DFT results

Q: What does r²SCAN give for Zr₆CoNi (Amm2)?
A: The bare intraband plasma frequency ħω_p is 2.49 eV, the lowest of the three principal unscreened plasma energies is 1.91 eV, the energy of the lowest plasmon mode is 16.27 eV, the plasmonic figure of merit −ε′/ε″ at 633 nm is 0.11, the solar energy absorption of an opaque layer is 37 % and the fraction of daylight transmitted by a 10-nm-thick film is 18 %.

Q: What does r²SCAN give for Ba₃Pt₄As₄ (Immm)?
A: The bare intraband plasma frequency ħω_p is 3.37 eV, the lowest of the three principal unscreened plasma energies is 2.11 eV, the energy of the lowest plasmon mode is 12.34 eV, the plasmonic figure of merit −ε′/ε″ at 633 nm is 0.18, the solar energy absorption of an opaque layer is 50 % and the fraction of daylight transmitted by a 10-nm-thick film is 42 %.

Q: What does r²SCAN give for Y₄Rh₇Si₆ (Im3̄m)?
A: The bare intraband plasma frequency ħω_p is 2.64 eV, the energy of the lowest plasmon mode is 17.43 eV, the solar energy absorption of an opaque layer is 50 %, the fraction of daylight transmitted by a 10-nm-thick film is 21 % and the average interband ε₂ between 800 and 2500 nm is 22.

Task: estimate the r²SCAN result for Ca₃IrN₃ (Cmcm).
Answer: bare intraband plasma frequency ħω_p 1.51 eV, lowest of the three principal unscreened plasma energies 0.69 eV, energy of the lowest plasmon mode 5.18 eV, solar energy absorption of an opaque layer 75 %, fraction of daylight transmitted by a 10-nm-thick film 79 % and bandwidth of hyperbolic dispersion 0.21 eV

Q: What does r²SCAN give for Sr₂PdAuAs₂ (P6̄m2)?
A: The bare intraband plasma frequency ħω_p is 3.61 eV, the lowest of the three principal unscreened plasma energies is 0.24 eV, the energy of the lowest plasmon mode is 13.27 eV, the solar energy absorption of an opaque layer is 57 %, the fraction of daylight transmitted by a 10-nm-thick film is 38 % and the bandwidth of hyperbolic dispersion is 0.35 eV.

Q: What does r²SCAN give for NiPd4Cu5 (P4/mmm)?
A: The bare intraband plasma frequency ħω_p is 5.11 eV, the lowest of the three principal unscreened plasma energies is 4.92 eV, the plasmonic figure of merit −ε′/ε″ at 633 nm is 0.52, the solar energy absorption of an opaque layer is 34 %, the fraction of daylight transmitted by a 10-nm-thick film is 25 % and the bandwidth of hyperbolic dispersion is 0.00 eV.

Q: What does r2SCAN+rVV10 give for InTi₄Se₈ (R3̄m)?
A: The bare intraband plasma frequency ħω_p is 1.91 eV, the lowest of the three principal unscreened plasma energies is 0.95 eV, the energy of the lowest plasmon mode is 18.55 eV, the solar energy absorption of an opaque layer is 60 %, the fraction of daylight transmitted by a 10-nm-thick film is 52 % and the bandwidth of hyperbolic dispersion is 0.00 eV.

Q: What does r²SCAN give for SrPt₂In (Pmma)?
A: The bare intraband plasma frequency ħω_p is 4.84 eV, the lowest of the three principal unscreened plasma energies is 4.21 eV, the energy of the lowest plasmon mode is 11.87 eV, the plasmonic figure of merit −ε′/ε″ at 633 nm is 0.49, the solar energy absorption of an opaque layer is 38 % and the fraction of daylight transmitted by a 10-nm-thick film is 34 %.

Q: What does r²SCAN give for CuAu₆Zn₈ (R3̄)?
A: The bare intraband plasma frequency ħω_p is 6.84 eV, the lowest of the three principal unscreened plasma energies is 6.76 eV, the plasmonic figure of merit −ε′/ε″ at 633 nm is 0.73, the solar energy absorption of an opaque layer is 24 %, the fraction of daylight transmitted by a 10-nm-thick film is 28 % and the bandwidth of hyperbolic dispersion is 0.00 eV.

Task: estimate the r²SCAN result for Ni₄GaSi (Pmc2₁).
Answer: bare intraband plasma frequency ħω_p 2.94 eV, lowest of the three principal unscreened plasma energies 2.44 eV, energy of the lowest plasmon mode 19.31 eV, plasmonic figure of merit −ε′/ε″ at 633 nm 0.37, solar energy absorption of an opaque layer 40 % and fraction of daylight transmitted by a 10-nm-thick film 30 %

Q: What does r²SCAN give for CaPdPt₂Si₂ (P3̄m1)?
A: The bare intraband plasma frequency ħω_p is 6.00 eV, the lowest of the three principal unscreened plasma energies is 2.61 eV, the energy of the lowest plasmon mode is 17.52 eV, the plasmonic figure of merit −ε′/ε″ at 633 nm is 0.56 and the solar energy absorption of an opaque layer is 37 %.

Q: What does r²SCAN give for Nb4WMo5 (P4/mmm)?
A: The bare intraband plasma frequency ħω_p is 7.61 eV, the lowest of the three principal unscreened plasma energies is 7.03 eV, the energy of the lowest plasmon mode is 11.17 eV, the plasmonic figure of merit −ε′/ε″ at 633 nm is 0.15, the solar energy absorption of an opaque layer is 33 % and the fraction of daylight transmitted by a 10-nm-thick film is 19 %.

Task: estimate the r²SCAN result for SrCaPt₂ (P6̄m2).
Answer: bare intraband plasma frequency ħω_p 3.98 eV, lowest of the three principal unscreened plasma energies 2.64 eV, energy of the lowest plasmon mode 7.94 eV, solar energy absorption of an opaque layer 55 %, fraction of daylight transmitted by a 10-nm-thick film 61 % and bandwidth of hyperbolic dispersion 0.00 eV

Q: What does r²SCAN give for Sr₂PdZn₃ (Fmmm)?
A: The bare intraband plasma frequency ħω_p is 4.70 eV, the lowest of the three principal unscreened plasma energies is 3.69 eV, the energy of the lowest plasmon mode is 6.78 eV, the plasmonic figure of merit −ε′/ε″ at 633 nm is 1.3 and the solar energy absorption of an opaque layer is 30 %.

Q: What does r²SCAN give for TiVMoGa (F4̄3m)?
A: The bare intraband plasma frequency ħω_p is 2.79 eV, the energy of the lowest plasmon mode is 19.67 eV, the solar energy absorption of an opaque layer is 42 %, the fraction of daylight transmitted by a 10-nm-thick film is 17 % and the average interband ε₂ between 800 and 2500 nm is 41.

Task: estimate the r²SCAN result for Ti2NbV2B6 (Cmmm).
Answer: bare intraband plasma frequency ħω_p 3.22 eV, lowest of the three principal unscreened plasma energies 2.70 eV, energy of the lowest plasmon mode 22.61 eV, solar energy absorption of an opaque layer 44 %, fraction of daylight transmitted by a 10-nm-thick film 23 % and bandwidth of hyperbolic dispersion 0.00 eV

Q: What does r²SCAN give for ThAm₂O₆ (P3̄m1)?
A: The bare intraband plasma frequency ħω_p is 1.86 eV, the lowest of the three principal unscreened plasma energies is 0.50 eV, the energy of the lowest plasmon mode is 1.05 eV, the spectral width of the transmission window above the plasmon is 0.00 eV, the solar energy absorption of an opaque layer is 79 % and the fraction of daylight transmitted by a 10-nm-thick film is 88 %.

Q: What does r²SCAN give for La₃Au₂Zn₉ (Immm)?
A: The bare intraband plasma frequency ħω_p is 3.36 eV, the lowest of the three principal unscreened plasma energies is 2.92 eV, the energy of the lowest plasmon mode is 12.50 eV, the plasmonic figure of merit −ε′/ε″ at 633 nm is 0.46, the solar energy absorption of an opaque layer is 33 % and the fraction of daylight transmitted by a 10-nm-thick film is 23 %.

Task: estimate the r²SCAN result for TaRhPt₂ (I4/mmm).
Answer: bare intraband plasma frequency ħω_p 3.65 eV, lowest of the three principal unscreened plasma energies 3.43 eV, solar energy absorption of an opaque layer 43 %, fraction of daylight transmitted by a 10-nm-thick film 16 %, bandwidth of hyperbolic dispersion 0.00 eV and average interband ε₂ between 800 and 2500 nm 35

Q: What does r²SCAN give for Y2RhZn2 (C2/c)?
A: The bare intraband plasma frequency ħω_p is 2.91 eV, the lowest of the three principal unscreened plasma energies is 2.23 eV, the energy of the lowest plasmon mode is 12.67 eV, the plasmonic figure of merit −ε′/ε″ at 633 nm is 0.22, the solar energy absorption of an opaque layer is 40 % and the fraction of daylight transmitted by a 10-nm-thick film is 29 %.

Task: estimate the r²SCAN result for AuCu3-type UGe₃.
Answer: bare intraband plasma frequency ħω_p 5.27 eV, energy of the lowest plasmon mode 17.48 eV, plasmonic figure of merit −ε′/ε″ at 633 nm 0.19, solar energy absorption of an opaque layer 33 %, fraction of daylight transmitted by a 10-nm-thick film 14 % and average interband ε₂ between 800 and 2500 nm 47

Task: estimate the r²SCAN result for Ti₅S₄ (I4/m).
Answer: bare intraband plasma frequency ħω_p 2.35 eV, lowest of the three principal unscreened plasma energies 2.24 eV, energy of the lowest plasmon mode 21.24 eV, plasmonic figure of merit −ε′/ε″ at 633 nm 0.05, solar energy absorption of an opaque layer 45 % and fraction of daylight transmitted by a 10-nm-thick film 32 %

Task: estimate the r²SCAN result for TiRuPtGa (I-4m2).
Answer: bare intraband plasma frequency ħω_p 4.82 eV, lowest of the three principal unscreened plasma energies 1.79 eV, energy of the lowest plasmon mode 14.96 eV, solar energy absorption of an opaque layer 43 %, fraction of daylight transmitted by a 10-nm-thick film 15 % and bandwidth of hyperbolic dispersion 1.04 eV

Task: estimate the r²SCAN result for Mg₅Sn₂Si₂ (Cmce).
Answer: bare intraband plasma frequency ħω_p 4.38 eV, lowest of the three principal unscreened plasma energies 0.89 eV, energy of the lowest plasmon mode 13.74 eV, plasmonic figure of merit −ε′/ε″ at 633 nm 0.07, solar energy absorption of an opaque layer 36 % and fraction of daylight transmitted by a 10-nm-thick film 14 %

Q: What does r²SCAN give for YbPt₃Ga₂ (P6/mmm)?
A: The bare intraband plasma frequency ħω_p is 4.22 eV, the lowest of the three principal unscreened plasma energies is 2.51 eV, the energy of the lowest plasmon mode is 14.06 eV, the plasmonic figure of merit −ε′/ε″ at 633 nm is 0.61 and the solar energy absorption of an opaque layer is 34 %.

Task: estimate the r²SCAN result for La8Au2Ga (C2/m).
Answer: bare intraband plasma frequency ħω_p 2.45 eV, lowest of the three principal unscreened plasma energies 2.12 eV, energy of the lowest plasmon mode 11.34 eV, plasmonic figure of merit −ε′/ε″ at 633 nm 0.45, solar energy absorption of an opaque layer 33 % and fraction of daylight transmitted by a 10-nm-thick film 21 %

Task: estimate the r²SCAN result for PdSiP (C2/m).
Answer: bare intraband plasma frequency ħω_p 1.97 eV, lowest of the three principal unscreened plasma energies 1.41 eV, energy of the lowest plasmon mode 18.94 eV, solar energy absorption of an opaque layer 59 %, fraction of daylight transmitted by a 10-nm-thick film 31 % and bandwidth of hyperbolic dispersion 0.11 eV

Task: estimate the r²SCAN result for SrNi2Si3 (Cmcm).
Answer: bare intraband plasma frequency ħω_p 2.31 eV, lowest of the three principal unscreened plasma energies 1.78 eV, energy of the lowest plasmon mode 16.34 eV, plasmonic figure of merit −ε′/ε″ at 633 nm 0.06, solar energy absorption of an opaque layer 44 % and fraction of daylight transmitted by a 10-nm-thick film 26 %

Q: What does r²SCAN give for YScAs2 (R-3m)?
A: The bare intraband plasma frequency ħω_p is 2.22 eV, the energy of the lowest plasmon mode is 16.62 eV, the solar energy absorption of an opaque layer is 60 %, the fraction of daylight transmitted by a 10-nm-thick film is 35 %, the bandwidth of hyperbolic dispersion is 0.00 eV and the average interband ε₂ between 800 and 2500 nm is 6.8.

Task: estimate the r²SCAN result for ZrFeCoSn (F4̄3m).
Answer: bare intraband plasma frequency ħω_p 3.42 eV, energy of the lowest plasmon mode 17.63 eV, solar energy absorption of an opaque layer 50 %, fraction of daylight transmitted by a 10-nm-thick film 27 % and average interband ε₂ between 800 and 2500 nm 24

Q: What does r²SCAN give for SrPtN (P42/mmc)?
A: The bare intraband plasma frequency ħω_p is 4.71 eV, the lowest of the three principal unscreened plasma energies is 1.07 eV, the energy of the lowest plasmon mode is 12.95 eV, the plasmonic figure of merit −ε′/ε″ at 633 nm is 0.06 and the solar energy absorption of an opaque layer is 48 %.

Q: What does r²SCAN give for Ru5Si3 (Pbam)?
A: The bare intraband plasma frequency ħω_p is 3.05 eV, the lowest of the three principal unscreened plasma energies is 2.40 eV, the solar energy absorption of an opaque layer is 41 %, the fraction of daylight transmitted by a 10-nm-thick film is 18 %, the bandwidth of hyperbolic dispersion is 0.00 eV and the average interband ε₂ between 800 and 2500 nm is 43.